1. Ni3Si2 (P-3m1): r2SCAN unit cell volume (5 atoms) 58.90 Å³, volume per atom 11.78 Å³
2. trigonal Ti₂SSeTe₂ (P3m1): PBE+D3(BJ) volume of the unit cell 268.7 Å³, number of formula units Z 2, volume per atom 22.39 Å³
3. Hf9Zr (P-6m2): PET-MAD-S 1.6 (machine-learned potential) unit-cell volume (10 atoms) 226.2 Å³
4. cubic SrCaZr₂O₆ (Fm3̄m): PBEsol cell volume (40 atoms) 558.5 Å³